Simulation summary

Calculations on Ti2CrIr in Fm-3m with r2SCAN meta-GGA yield a volume of 14.4 Å³/atom.
Calculations on Mg₄Zr in I4/mmm, No. 139 with r2SCAN meta-GGA yield a volume of 22.2 Å³/atom.